{"formula": "Sc3RuSi3", "sg": "Pnma", "xc": "r2SCAN", "volume of the unit cell (Z = 4) [Å³]": 479.1}
{"formula": "Mn2FeGe", "sg": "Ama2", "xc": "PBE", "volume of the unit cell (Z = 4) [Å³]": 190.9}
{"formula": "C12H18N2O2", "sg": "C2/c", "xc": "r²SCAN+rVV10", "volume of the unit cell [Å³]": 1062, "number of formula units Z": 4, "volume per atom [Å³]": 7.810}
{"formula": "K2NiOsO6", "sg": "Fm-3m", "xc": "r2SCAN", "volume of the unit cell [Å³]": 476.4, "number of formula units Z": 4, "volume per atom [Å³]": 11.91}
{"formula": "Sr2ScSbO6", "sg": "Fm-3m", "xc": "r²SCAN+D3(BJ)", "volume of the unit cell [Å³]": 519.7, "number of formula units Z": 4}
{"formula": "ScAgGe2", "sg": "P4/mmm", "xc": "r2SCAN", "volume of the unit cell (Z = 1) [Å³]": 71.36}
{"formula": "antifluorite Mg2Ge", "xc": "SCAN", "volume of the unit cell [Å³]": 257.9, "number of formula units Z": 4, "volume per atom [Å³]": 21.49}
{"formula": "Sr3SnSe", "sg": "P3m1", "xc": "PBE", "volume of the unit cell [Å³]": 203.6, "number of formula units Z": 1}